Simulation summary

Task: estimate the DFT (r2SCAN) result for rocksalt CaS (Fm$\bar{3}$m).
Answer: Frohlich binding (hole) 83 meV and Frohlich binding (electron) 67 meV

Q: What does DFT (r2SCAN) give for Al1 Ga3 P4 (P$\bar{4}$3m)?
A: The Frohlich binding (hole) is 13 meV and the Frohlich binding (electron) is 11 meV.